First-principles data

| formula | symmetry | theory | result |
|---|---|---|---|
| MgMnP | P4/nmm | MACE-MPA-0 (machine-learned potential) | volume of the conventional unit cell 86.13 Å³; number of formula units Z 2 |
| potassium niobate | R-3, no. 148 | PET-OMAD-S (machine-learned potential) | volume of the conventional unit cell (hexagonal axes) 451.2 Å³; number of formula units Z 6 |
| 3R-AgScO2 | - | HSE | volume of the conventional unit cell (hexagonal axes, 12 atoms) 166.2 Å³ |
| Ti3Ga | Cmcm, no. 63 | DFT-LDA | volume of the conventional unit cell 242.5 Å³; number of formula units Z 4; volume per atom 15.15 Å³ |
| MoFeCo3 | P1, no. 1 | CHGNet 0.3.0 (machine-learned potential) | volume of the conventional unit cell (5 atoms) 58.53 Å³ |
| CaCu2SiSe3Te | Cm | GGA-PBEsol | volume of the conventional unit cell (Z = 2) 372.9 Å³; volume per atom 23.30 Å³ |
| CsSnTeS2 | P1, no. 1 | GGA-PBEsol | volume of the conventional unit cell 353.9 Å³; number of formula units Z 2; volume per atom 35.39 Å³ |
| AgAuCdSiSe4 | I-4, no. 82 | GGA-PBEsol | volume of the conventional unit cell (Z = 2) 398.7 Å³ |
| rock salt scandium phosphide | Fm-3m, no. 225 | optB88-vdW | volume of the conventional unit cell (8 atoms) 149.8 Å³ |
| YSc3Cu2 | P4/mmm, no. 123 | r²SCAN | volume of the conventional unit cell 125.4 Å³; number of formula units Z 1 |
| WMoSi4 | P4/mmm, no. 123 | r²SCAN | volume of the conventional unit cell 80.34 Å³; number of formula units Z 1 |
| In3Al2NP4 | R3m, no. 160 | GFN1-xTB (tight binding) | volume of the conventional unit cell (hexagonal axes) 678.0 Å³; number of atoms in the cell 30 |